Simulation summary

| formula | space group | functional | magnetic moment [μB/atom] |
|---|---|---|---|
| CuHf₂₃N₁₂ | Pmm2 | DFT-r2SCAN | 0.00 |